Within DFT-r2SCAN, ZrVMn [Imma] is found to have an elastic stiffness C44 of 49.1 GPa, an elastic stiffness C55 of 56.3 GPa and an elastic stiffness C66 of 51.3 GPa. SrSe3 [Aea2] was studied in r2SCAN+rVV10 shifted to the HSE06 gap, where its calculated absorption onset relative to the band gap equals 0.14 eV, its energy at which direct absorption first reaches 10 per micrometre equals 2.43 eV, its absorption coefficient at 589 nm from direct transitions equals 4.6 per μm and its η_max of an ideal 0.5 μm thick solar cell (direct transitions only) equals 27.0 %. Within vdW-DF3-opt2, Ge3As2Se6 [R-3m] is found to have a magnetic moment per atom of 0.0 μ_B/atom. K3PtO4 [P4/mmm] was studied in DFT-r2SCAN, where its rigidity modulus equals 23 GPa and its tensile modulus equals 58 GPa. Within DFT-r2SCAN, Li3ClF2 [Immm] is found to have an electron effective mass along [010] of 0.54 m_e, a me*[001] of 0.73 m_e and an effective electron mass in the a direction of 0.87 m_e. KBaTa2O6 (311) [Fm-3m] was studied in r2SCAN+rVV10, where its surface energy per unit area equals 1.7 J m⁻². cubic double perovskite Ba2YIrO6 was studied in DFT-r2SCAN, where its density of states at the Fermi energy including spin-orbit interaction equals 0.26 per eV per atom. Within DFT-r2SCAN, Rh3B [Cmcm] is found to have an elastic stiffness C11 of 409 GPa, an elastic stiffness C12 of 185 GPa, an elastic stiffness C13 of 172 GPa, an elastic stiffness C22 of 374 GPa, an elastic stiffness C23 of 203 GPa and an elastic stiffness C33 of 343 GPa. Within PBEsol+D3, C5H8NO3PS [P21/c] (remark: doubtful: it includes the strain energy of another functional's geometry) is found to have a formation energy of -0.6 eV atom⁻¹. Within r2SCAN with HSE06 band edges, Cu on La's site in La3CuSiS7 [P63] (in the growth that favours it most) is found to have an energy of formation for net charge -1 with the electron chemical potential at the VBM of 3.04 eV and an energy of formation for net charge -2 with the electron chemical potential at the VBM of 4.08 eV. Fm-3m Ag(111) on P-3m1 Ge2Sb2Te5(0001), fit 2 was studied in r2SCAN+rVV10 with HSE06 band edges (remark: this method failed a lab check: a barrier's change between two metals on one substrate), where its n-SBH equals -0.113 eV and its p-SBH equals 0.446 eV. Within DFT-HSE06, La2MnO5 [P21/c] is found to have a largest sphere-integrated Mn moment magnitude of 2.56 μ_B. Within DFT-r2SCAN, Ag6InSb [Pmm2] is found to have a minimum Ag–Ag interatomic distance of 2.93 Å, a minimum Ag–In interatomic distance of 2.94 Å and a minimum Ag–Sb interatomic distance of 2.98 Å. Au3Sn4 [C2/m] was studied in DFT-r2SCAN, where its formation energy equals -0.1 eV atom⁻¹. Within r2SCAN+rVV10 with HSE06 band edges, a BeO(10-10) [P63mc]/MnTiO3(0001) [R-3] junction is found to have a valence-band edge of BeO above that of MnTiO3 of -1.43 eV and a conduction-band edge of BeO above that of MnTiO3 of 4.81 eV. Within DFT-r2SCAN, Cu7Sn [Fm-3m] is found to have a minimum Cu–Cu interatomic distance of 2.62 Å and a minimum Cu–Sn interatomic distance of 2.62 Å.